Within DFT (LDA), tetragonal Pt2MoW (space group P4/mmm) (on the lattice of WMoRh2) is found to have a lowest ω_opt(Γ) (< 0 if imaginary) of 112.4 cm-1.

NbPt3 (space group Pm-3m) (on the lattice of NbCo3) was studied in DFT-HSE06, where its lowest ω_opt(Γ) (< 0 if imaginary) equals 208.7 cm-1.

Within MACE-MPA-0 (machine-learned potential), cubic ZnMn3C (space group Pm-3m) (+2.4% biaxial strain in the (110) plane, other dimensions held) is found to have a lowest ω_opt(Γ) (< 0 if imaginary) of 140.2 cm-1.

tetragonal NbTi2Te2 (space group I4/mmm) was studied in rVV10, where its lowest ω_opt(Γ) (< 0 if imaginary) equals 59.95 cm-1.

tetragonal Al3ZnFeMn (space group I4/mmm) (on the lattice of MnFeAgAl3) was studied in PET-OMat-S (machine-learned potential), where its lowest ω_opt(Γ) (< 0 if imaginary) equals 69.21 cm-1.

Within PET-OMat-S (machine-learned potential), triclinic AlTiIn2Sb2P2 (space group P1) is found to have a lowest ω_opt(Γ) (< 0 if imaginary) of 51.33 cm-1.

Mg3Se2Te (space group Imm2) was studied in PET-MAD-S 1.6 (machine-learned potential), where its lowest ω_opt(Γ) (< 0 if imaginary) equals 59.55 cm-1.

Within PET-OMAD-S (machine-learned potential), tetragonal W7V (space group P4/mmm) is found to have a lowest ω_opt(Γ) (< 0 if imaginary) of 125.7 cm-1.

trigonal Al3PtTi2 (space group P3m1) was studied in DFT-HSE06, where its lowest ω_opt(Γ) (< 0 if imaginary) equals 60.59 cm-1.

Within PET-OMat-S (machine-learned potential), rhombohedral Al4Ni (space group R-3m) is found to have a lowest ω_opt(Γ) (< 0 if imaginary) of 65.79 cm-1.

tetragonal Ag2InAu (space group P4mm) was studied in MACE-MPA-0 (machine-learned potential), where its lowest ω_opt(Γ) (< 0 if imaginary) equals 63.09 cm-1.

Within DFT-r2SCAN, ZrRuFeSn (space group F-43m) (+2.4% uniaxial strain along [110]) is found to have a lowest ω_opt(Γ) (< 0 if imaginary) of 179.4 cm-1.

tetragonal YAgF4 (space group P4/mmm) was studied in PET-MAD-S 1.6+D3(BJ) (machine-learned potential), where its lowest ω_opt(Γ) (< 0 if imaginary) equals 100.8 cm-1.

Within DFT-PBEsol, rhombohedral Cd3Mg2Se5 (space group R-3m) is found to have a lowest ω_opt(Γ) (< 0 if imaginary) of 35.70 cm-1.

orthorhombic CrV2Nb3 (space group Cmmm) was studied in HSEsol, where its lowest ω_opt(Γ) (< 0 if imaginary) equals 117.3 cm-1.

monoclinic Ru2Nb2CN3 (space group P2/m) was studied in DFT-PBEsol, where its lowest ω_opt(Γ) (< 0 if imaginary) equals -127.6 cm-1.